{"compound": "monoclinic cobalt rhodium iridium oxide CoRh2IrO8", "space_group": "P2/m, #10", "method": "r2SCAN+U", "shear modulus [GPa]": 108, "Young's modulus [GPa]": 283, "Poisson ratio": 0.31, "density [g/cm³]": 8.07, "hydrostatic bulk modulus [GPa]": 244, "universal anisotropy index": 2.8}
{"compound": "monoclinic Ba6As2NSe", "space_group": "P21/c, #14", "method": "r2SCAN+rVV10", "theoretical band gap [eV]": 0.00}